| Crystal | Symmetry | System | Theory | Result |
|---|---|---|---|---|
| AlRh$_4$Sc$_3$ | P4/mmm, no. 123 | spin-orbit: if heavy | r2SCAN | logarithmic average phonon frequency ω$_{log}$ in r2SCAN, including any spin-orbit correction 19.2 meV; λ$_{ep}$⟨(ħω)²⟩ in r²SCAN, including any correction for spin–orbit coupling 52 meV² |
| NbB$_2$ (niobium diboride) | I4$_1$/amd, no. 141 | spin-orbit: if heavy | r2SCAN | logarithmic average phonon frequency ω$_{log}$ in r2SCAN, including any spin-orbit correction 35.1 meV; clean-limit λ$_L$ (r2SCAN, SOC-corrected where applicable) 31 nm; r2SCAN superconducting coherence length in the clean limit, including any spin-orbit correction 74 nm; superconducting gap variation across the Fermi surface (r2SCAN, SOC-corrected where applicable) 29 %; λ$_{ep}$⟨(ħω)²⟩ in r²SCAN, including any correction for spin–orbit coupling 1545 meV² |